{"compound": "(001)-oriented BaAs3 surface", "space_group": "C2/m, monoclinic", "system": "outermost layer Ba, subsurface As", "method": "r²SCAN+rVV10", "work function [eV]": 2.20}
{"compound": "SrAg2Al5", "space_group": "Immm", "system": "(011) surface, ending in Al over Ag", "method": "DFT (r2SCAN)", "work function [eV]": 4.42}
{"compound": "Au2PdIn", "space_group": "P4/mmm", "system": "(100) surface, ending in half a plane of AuIn over AuPd", "method": "DFT (r2SCAN)", "work function [eV]": 4.40}
{"compound": "(101)-oriented Fe2Ti4Mg surface", "space_group": "I4/mmm, tetragonal", "method": "DFT (r2SCAN)", "work function [eV]": 3.57}